Compound	Symmetry	Functional	Result
Co<sub>2</sub>Ge<sub>3</sub>	C2/c	r²SCAN	volume of the unit cell (Z = 4) 292.9 Å³
AsO	P-1	HSE06+D3(BJ)	unit cell volume 60.81 Å³; number of atoms in the cell 4; volume per atom 15.20 Å³